Simulation summary

formula & space group & method & remark & result \\
\hline
SrIr2BP & I4mm & r2SCAN+rVV10 & - & magnetic moment 0.00 μB/formula unit \\
K$_{2}$NiV$_{2}$O$_{7}$ & P2 & PBE+U & another spin order may be lower & total spin moment per formula unit 2.00 μB \\
SrMgGe & Pnma & r2SCAN+rVV10 & - & total spin moment per formula unit 0.00 μB \\
cesium hydrosulfide & I4/m & r2SCAN+rVV10 & - & total spin moment 0.00 μB/formula unit \\